## ordered SrIn0.5Ga1.5S4 (P222)
vdW-DF3-opt1 results
remark: doubtful: it includes the strain energy of another functional's geometry
enthalpy of formation: -1.24 eV atom⁻¹

## V2CoRuGeAs (P21/m), double counting: fixed, bands: pbesol, kelvin: 600
PBEsol+DMFT at 600 K with a fixed double counting, paramagnetic results
Eg (DMFT, paramagnetic): 0.0 eV
ratio of the DMFT effective mass to the band mass: 1.80
γ_DMFT per f.u.: 31.8 mJ/(mol K²)
largest long-lived local moment of the paramagnet along a single axis from dynamical mean-field theory: 0.94 Bohr magnetons
largest instantaneous local magnetic moment along one axis from DMFT: 2.10 Bohr magnetons

## TaSe3 (tantalum triselenide) (P21/m), T = 300 K
r²SCAN+rVV10 results
median mean free path of heat-carrying phonons: 61 nm
median phonon group velocity (heat-carrying modes): 1.8 km/s
median τph (heat carriers): 33 ps

## CaBO2(OH) (P21/c), T = 600 K
r2SCAN results
grain-interior phonon thermal conductivity parallel to a at 100 nm grain size: 2.5 W m-1 K-1
lattice thermal conductivity along the b axis within a single 100 nm grain: 2.3 W m-1 K-1
intragranular κ_lat along the c axis (grain size 100 nm): 2.2 W m-1 K-1